## Sr8N4O (F-43m), (001) surface, 10.8 Å film
vdW-DF-cx results
surface energy: 0.76 J/m²

## WTc3C2 (P-6m2), (0001) surface
r2SCAN meta-GGA results
surface energy: 3.08 J/m²

## TiZn₁₆Sn₇Si₈As₃₂ (P4̄, #81), (100)-oriented surface
r2SCAN meta-GGA results
surface energy: 0.87 J/m²

## MgCd₇Te₈ (F4̄3m, #216), (331)-oriented surface
r²SCAN+rVV10 results
surface energy: 0.48 J/m²

## HfAg (P4/nmm, #129), (001)-oriented surface, 19.6 Å thick
PET-OMat-S (machine-learned potential) results
surface energy: 2.40 J/m²

## spinel Sn₃N₄, (111)-oriented surface, outermost layer half a plane of Sn, subsurface Sn and 3 N
r2SCAN meta-GGA results
surface energy: 2.16 J/m²

## Ca(N₃)₂ (Fddd, #70), (010)-oriented surface, outermost layer 2 N, subsurface CaN₂
r2SCAN meta-GGA results
surface energy: 0.41 J/m²

## V₃Rh₂Pt (P4/mmm, #123), (110)-oriented surface, 7.6 Å thick
PET-MAD-S 1.6 (machine-learned potential) results
surface energy: 2.77 J/m²

## CdO (P63/mmc), (0001) surface, 7.1 Å film
HSE06 hybrid DFT results
surface energy: 0.49 J/m²
lab value: CdO (Fm-3m): mean surface energy 0.5 J/m² (rough surface enthalpy from heat of dissolution of powder, heat of solution calorimetry)

## Tm₂Ni₁₂As₇ (P6̄, #174), (101̄0)-oriented surface, spin-restricted
r2SCAN meta-GGA results
surface energy: 1.08 J/m²

## Ni₃Ge (I4/mmm, #139), (101)-oriented surface, outermost layer half a plane of Ni, subsurface Ni and Ge
r2SCAN meta-GGA results
surface energy: 2.14 J/m²

## Ag₈Hg₁₆In₇NbSe₃₂ (P1, #1), (010)-oriented surface
r²SCAN+rVV10 results
surface energy: 0.35 J/m²

## Ti3W13 (Amm2), (001) surface
r2SCAN meta-GGA results
surface energy: 3.20 J/m²

## MgBeO₂ (I4̄2d, #122), (101)-oriented surface
r2SCAN meta-GGA results
surface energy: 1.63 J/m²

## ScFe₆Ge₆ (P6/mmm, #191), (101̄1)-oriented surface, outermost layer half a plane of Sc, subsurface Ge
r2SCAN meta-GGA results
surface energy: 1.59 J/m²

## ScZr₄N₅ (I4/m, #87), (110)-oriented surface, 15.2 Å thick
DFT (PBEsol) results
surface energy: 2.42 J/m²